r2SCAN predicts that Al1 Ni6 Sc5 [No. 71] has a cell volume (Z = 2) of 357.8 Å³ and a volume per atom of 14.91 Å³.
PET-OMat-S (machine-learned potential) predicts that Tl3SbBr6 [Fm-3m] has a cell volume of 1655 Å³ and a number of formula units Z of 4.